At the r²SCAN+U level, CrF6Ga (R-3, no. 148) shows a phonon cutoff frequency of 689 cm-1, a frequency of the uppermost LO branch as q → 0 of 685 cm-1, a DOS-weighted average phonon frequency ω_av of 326 cm-1, a Debye temperature from the first moment of the phonon density of states of 626 K, a largest phonon band gap of 33 cm-1 and a phonon zero-point energy E_ZP of 60.7 meV per atom.
At the r²SCAN+rVV10 level, Ba2Bi2Zn (Ibam, no. 72) shows a phonon cutoff frequency of 161 cm-1, a DOS-weighted average phonon frequency ω_av of 83 cm-1, a Debye temperature from the first moment of the phonon density of states of 159 K, a largest phonon band gap of 14 cm-1, a phonon zero-point energy E_ZP of 15.5 meV per atom and a specific heat c_v at 298 K of 0.162 J/g·K.